Compound, Space group, Method, Remark, Result
SrCaZn2Ga2, "P-3m1, trigonal", DFT-r2SCAN, -, atomic volume 22.6 Å^3/atom
Bi4SnS7, "P-3m1, trigonal", HSE06+SOC, -, Seebeck coefficient at zero doping and T = 300 K -513 μV K⁻¹; Seebeck coefficient at zero doping and T = 600 K -278 μV K⁻¹; Seebeck coefficient at zero doping and T = 900 K -199 μV K⁻¹
NbCo, R-3m, DFT-r2SCAN, -, 4d-projected local density of states at the Fermi level per eV per niobium atom 0.86; 3d-projected local density of states at the Fermi level per eV per cobalt atom 0.74
Ca16Sn15SiO48, P-1, DFT-PBEsol, -, K_0 159 GPa
Na2CoGa2O6, "C2/m, monoclinic", r2SCAN+U, -, E above hull 31 meV/atom; density 4.76 g/cm^3
MnNiAs, "P-62m, hexagonal", DFT-r2SCAN, "metallic, and in good metals electrons carry most of the heat", ratio of bulk modulus to shear modulus 2.30; longitudinal wave velocity 4.94 km s⁻¹; transverse speed of sound 2.59 km s⁻¹; v_m 2.90 km s⁻¹; T_D 361 K; κ_min 0.99 W m⁻¹ K⁻¹
MgPd6In, I4mm, DFT-r2SCAN, -, color coordinate L* 83; a* coordinate in CIELAB color space -1; b* value 3; chroma C* 3
La5In2Sb, I4/mcm, DFT-r2SCAN, -, worst-axis resistivity scaling figure of merit ρ_0 × λ 43.8 ×10⁻¹⁶ Ω m²; transport spin polarization P_t -13 %
LiTiRuSb, "F-43m, cubic", DFT (LDA), -, wavenumber of the lowest-lying optical phonon at the Brillouin zone centre (negative if imaginary) 201.7 cm-1
HfZrN2, R-3m, DFT-r2SCAN, -, density 10.44 g/cm^3; E_coh 7.33 eV/atom; density of states at the Fermi energy 0.31 per eV per atom
Rb2CeAcSe4, P2/m, r2SCAN+rVV10, -, avg. Bader charge (Rb) 0.79 e; avg. Bader charge (Ce) 1.83 e; avg. Bader charge (Ac) 2.00 e; avg. Bader charge (Se) -1.35 e
C15H17NO2, "P21, monoclinic", r2SCAN+rVV10, -, E above hull 178 meV/atom; E_coh 4.88 eV/atom; density 1.35 g/cm^3